compound	space group	theory	hole effective mass (harmonic mean over directions) [m_e]
ZrHfGeS6	P3m1, No. 156	r2SCAN+rVV10	0.714